DFT results

Crystal; Symmetry; Method; vF,rms [×10⁶ m/s]; ħω_ln [meV]; ħω̄_2 [meV]; λ⟨ω²⟩ [meV²]; Phonon energy ħω where cumulative λ(ω) reaches λ/2 [meV]; High-energy cut-off of the phonon spectrum [meV]
BaPdAs; P-6m2; r2SCAN; 0.63; 10; 12; 77; 9.7; 25